{"formula": "LaPtI", "sg": "Pnma", "xc": "PBE", "volume of the conventional unit cell [Å³]": 355.0, "number of atoms in the cell": 12, "volume per atom [Å³]": 29.58}
{"formula": "MgZn₄Te₂Se₃", "sg": "Cm, #8", "xc": "PET-OMAD-S (machine-learned potential)", "volume of the conventional unit cell [Å³]": 506.6, "number of atoms in the cell": 20, "volume per atom [Å³]": 25.33}
{"formula": "Cs₂Na₂HfSe₄", "sg": "C222, #21", "xc": "r2SCAN", "volume of the conventional unit cell (Z = 2) [Å³]": 671.3}
{"formula": "YSc2GaN4", "sg": "I4/mmm", "xc": "r2SCAN", "volume of the conventional unit cell (Z = 2) [Å³]": 189.9, "volume per atom [Å³]": 11.87}
{"formula": "CrFeRh₄Ge₂", "sg": "R3̄m, #166", "xc": "PET-OMat-S (machine-learned potential)", "volume of the conventional unit cell (hexagonal axes) [Å³]": 334.9, "number of atoms in the cell": 24, "volume per atom [Å³]": 13.95}
{"formula": "gallium(III) arsenide", "sg": "P4₂/mnm, #136", "xc": "HSE06", "volume of the conventional unit cell (8 atoms) [Å³]": 193.8, "volume per atom [Å³]": 24.23}
{"formula": "KGaSi", "sg": "P6₃/mmc, #194", "xc": "PBEsol", "volume of the conventional unit cell (6 atoms) [Å³]": 159.4, "volume per atom [Å³]": 26.57}
{"formula": "Ag₂SiTe₄", "sg": "I4̄2m, #121", "xc": "r²SCAN+rVV10", "volume of the conventional unit cell [Å³]": 419.4, "number of formula units Z": 2}